Within DFT-r2SCAN, MgHfZr2N [P4/mmm] is found to have a Hf 5d contribution to N(EF) in states per eV per Hf atom of 0.71, a Zr 4d contribution to N(EF) in states per eV per Zr atom of 0.80 and a N 2p contribution to N(EF) in states per eV per N atom of 0.086. Antimony-site holmium in InSb2S4Cl [C2/m, no. 12] (4i site, fractional coordinates 0.2, 0, 0.1, growth regime where this defect forms most readily) was studied in r²SCAN+rVV10 with HSE06 band edges (remark: further charges may be stable), where its formation energy with the Fermi level at midgap equals 0.85 eV. filled skutterudite BaRu4Sb12 was studied in DFT-r2SCAN, where its CIELAB lightness equals 77, its redness (a*) equals -1, its colour coordinate b* equals -3 and its CIELAB chroma equals 3. CaIn6Bi2 [C2/m, no. 12] was studied in r²SCAN+rVV10, where its real part of the relative permittivity at 633 nm equals -19 and its imaginary part of the relative permittivity at 633 nm equals 27. Within DFT-PBEsol, Dy4Pt4BiSb3 [P-43m, no. 215] is found to have a crystal density of 11.75 g/cm3, a mean NN distance of 2.827 Å, an a-axis length of 6.567 Å, an average distance from Sb to its 4 nearest neighbors of 2.828 Å and an average distance from Bi to its 4 nearest neighbors of 2.893 Å. Ca2Fe2O5 [Pnma] was studied in r²SCAN+U, where its E_f equals -2.45 eV atom⁻¹. In the lab, it shows a formation enthalpy of -511.3 kcal/mol (298 K). Cu2Ge3O8 [C2/m] (at 600 K) was studied in DFT-r2SCAN, where its third- to second-order force ratio F3/F2 in percent at classical thermal displacements equals 19, its four-phonon percentage of the total scattering rate of heat-carrying phonons equals 7 and its tunnelling contribution as a percentage of thermal conductivity equals 13. AgInS2 [P212121] was studied in DFT-r2SCAN, where its magnetic moment equals 0.00 Bohr magnetons per atom. Within r²SCAN+rVV10, titanium trialuminide (112) with an iridium oxide (100) overlayer is found to have a work per unit area to separate the interface into two free surfaces of 4.74 J/m², a shortest interatomic distance across the interface of 1.76 Å and a work function of IrO2 minus that of TiAl3 of 1.89 eV. Y3Fe2Sn4 [P-1] was studied in DFT-r2SCAN, where its mean Y Bader volume equals 17.4 Å3, its mean Fe Bader volume equals 16.2 Å3 and its mean Sn Bader volume equals 31.9 Å3. Within DFT-r2SCAN, CaYAu6 [C2/m, no. 12] is found to have a closest Au–Au contact distance of 2.98 Å, a distance between the nearest yttrium and gold atoms of 2.99 Å and a distance between the nearest calcium and gold atoms of 3.00 Å. Within TM, NbV2Se4Te2 [P3m1, no. 156] is found to have a magnetic moment of 0.29 Bohr magnetons per atom. Within HSE06 + SOC, n-type carriers in CsSrCl3 [P4/mbm, no. 127] is found to have a thermoelectric power at 300 K and a carrier density of 1e+18 cm⁻³ of -380 uV/K, a thermoelectric power at 300 K and a carrier density of 1e+19 cm⁻³ of -191 uV/K and a thermoelectric power at 300 K and a carrier density of 1e+20 cm⁻³ of -57 uV/K. Within r²SCAN+rVV10, C10H18N8O14U [P-1] is found to have a single-crystal elastic constant C11 of 24.9 GPa, a single-crystal elastic constant C12 of 11.4 GPa, a single-crystal elastic constant C13 of 10.5 GPa, a single-crystal elastic constant C22 of 16.9 GPa, a single-crystal elastic constant C23 of 12.1 GPa and a single-crystal elastic constant C33 of 23.0 GPa. Ba2LaPt4Sn3 [P-4m2, no. 115] was studied in DFT-r2SCAN, where its N(EF) including spin-orbit coupling equals 0.50 per eV per atom. cubic CsK2Sb was studied in r²SCAN + SOC, where its undoped electrical conductivity over relaxation time at 900 K equals 0.0010 ×10¹⁸ per Ω m s.